Computed values

- KRbNa$_2$S$_2$ in P4mm, no. 99: SOGGA11 cell volume V 188.1 Å³, number of formula units Z 1
- SbGe$_2$ in P2, no. 3: DFT-PBE cell volume V 273.6 Å³, number of atoms in the cell 12
- BeMgSe$_2$ in I$\bar{4}$2d, no. 122: PET-OMAD-S (machine-learned potential) cell volume V (16 atoms) 336.3 Å³, volume per atom 21.02 Å³
- BeZnCd$_8$S$_4$Te$_6$ in Pm, no. 6: hybrid DFT (HSE06) cell volume V 584.4 Å³, number of formula units Z 1